* CrB-type YGe, (001) in-plane biaxial strain of +1.6%: DFT-PBEsol density of states within about 0.2 eV of the Fermi energy 0.483 states/eV per atom, average Fermi velocity 4.672 10⁵ m/s, ΔE vs. the undeformed cell 6.108 meV/atom, average in-plane stress (tensile positive) 2.772 GPa
* CuSn$_2$S$_4$ in No. 227: DFT-r2SCAN NN Cu–S separation 2.30 angstrom, NN Sn–S separation 2.64 angstrom